When CoTeO<sub>4</sub> (#10) is calculated with r2SCAN+U+rVV10, the cell volume V is 72.00 Å³ and the number of atoms in the cell is 6.

When WSeBr (#160) is calculated with r2SCAN+rVV10, the cell volume V (hexagonal axes) is 774.4 Å³ and the number of formula units Z is 12.

We ran PET-OMat-S (machine-learned potential) on Ru2IrNi2Al5 (P4mm) and found that its cell volume V is 130.1 Å³ and its number of formula units Z is 1.

When TaVSe<sub>5</sub> (#107) is calculated with PET-OMat-S (machine-learned potential), the cell volume V is 532.3 Å³, the number of atoms in the cell is 14 and the volume per atom is 38.02 Å³.